- Ta2WCo9 (space group P4/mmm): r²SCAN Ta-5d N(EF) per eV per Ta atom 0.081, W-5d N(EF) per eV per W atom 0.098, Co-3d N(EF) per eV per Co atom 0.55
- Ba2Pd2Cu (space group Immm): r²SCAN Ba-5d N(EF) per eV per Ba atom 0.44, Pd-4d N(EF) per eV per Pd atom 0.12, Cu-3d N(EF) per eV per Cu atom 0.069
- Y2InSn (space group P4/mmm): r²SCAN Y-4d N(EF) per eV per Y atom 0.87, In-5s N(EF) per eV per In atom 0.055, In-5p N(EF) per eV per In atom 0.36, Sn-5s N(EF) per eV per Sn atom 0.037, Sn-5p N(EF) per eV per Sn atom 0.27
- ScPd2ZnGa2 (space group P-3m1): r²SCAN Sc-3d N(EF) per eV per Sc atom 0.94, Pd-4d N(EF) per eV per Pd atom 0.25, Zn-3d N(EF) per eV per Zn atom 0.013, Ga-4s N(EF) per eV per Ga atom 0.059, Ga-4p N(EF) per eV per Ga atom 0.44
- Zr6MnP2 (space group P-62m): r²SCAN Zr-4d N(EF) per eV per Zr atom 0.65, Mn-3d N(EF) per eV per Mn atom 0.49, P-3p N(EF) per eV per P atom 0.072
- Sc3Co2Si7 (space group Cmmm): r²SCAN Sc-3d N(EF) per eV per Sc atom 0.64, Co-3d N(EF) per eV per Co atom 0.68, Si-3p N(EF) per eV per Si atom 0.25
- Ba2ZnSnN (space group P21/m): r2SCAN+rVV10 Ba-5d N(EF) per eV per Ba atom 0.18, Zn-3d N(EF) per eV per Zn atom 0.017, Sn-5s N(EF) per eV per Sn atom 0.019, Sn-5p N(EF) per eV per Sn atom 0.91, N-2p N(EF) per eV per N atom 0.16
- SrPb2As2 (space group R-3m): r2SCAN+rVV10 Sr-4d N(EF) per eV per Sr atom 0.001, Pb-6s N(EF) per eV per Pb atom 0.001, Pb-6p N(EF) per eV per Pb atom 0.002, As-4s N(EF) per eV per As atom 0.001, As-4p N(EF) per eV per As atom 0.005
- LaPt2O4 (space group I41/a): r²SCAN La-5d N(EF) per eV per La atom 0.061, La-4f N(EF) per eV per La atom 0.043, Pt-5d N(EF) per eV per Pt atom 0.97, O-2p N(EF) per eV per O atom 0.36
- NaTl3U2S6 (space group C2/m): r2SCAN+rVV10 Tl-6s N(EF) per eV per Tl atom 0.003, Tl-6p N(EF) per eV per Tl atom 0.025, U-6d N(EF) per eV per U atom 0.11, U-5f N(EF) per eV per U atom 1.61, S-3p N(EF) per eV per S atom 0.047
- Ba2NiSb2 (space group Ibam): r2SCAN+rVV10 Ba-5d N(EF) per eV per Ba atom 0.48, Ni-3d N(EF) per eV per Ni atom 1.49, Sb-5s N(EF) per eV per Sb atom 0.041, Sb-5p N(EF) per eV per Sb atom 0.71
- Ta6MnRu (space group I4/mmm): r²SCAN Ta-5d N(EF) per eV per Ta atom 0.43, Mn-3d N(EF) per eV per Mn atom 0.46, Ru-4d N(EF) per eV per Ru atom 0.22
- La3Al4Sn2 (space group C2/m): r²SCAN La-5d N(EF) per eV per La atom 0.64, La-4f N(EF) per eV per La atom 0.056, Al-3p N(EF) per eV per Al atom 0.16, Sn-5s N(EF) per eV per Sn atom 0.014, Sn-5p N(EF) per eV per Sn atom 0.097
- Ag5Au2Ge (space group Pbam): r²SCAN Ag-4d N(EF) per eV per Ag atom 0.050, Au-5d N(EF) per eV per Au atom 0.096, Ge-4s N(EF) per eV per Ge atom 0.096, Ge-4p N(EF) per eV per Ge atom 0.69
- SrMn3Al9 (space group C2/m): r²SCAN Sr-4d N(EF) per eV per Sr atom 0.34, Mn-3d N(EF) per eV per Mn atom 0.65, Al-3p N(EF) per eV per Al atom 0.20
- ordered Mg0.5Zn0.5Al (space group Pnma): r²SCAN Zn-3d N(EF) per eV per Zn atom 0.015, Al-3p N(EF) per eV per Al atom 0.31